We ran EAM (force field) on CoFe2Pt [#139] and found that its cell volume V (8 atoms) is 95.17 Å³.

We ran r2SCAN meta-GGA on Al5Se8 [#216] and found that its cell volume V is 1139 Å³ and its number of formula units Z is 4.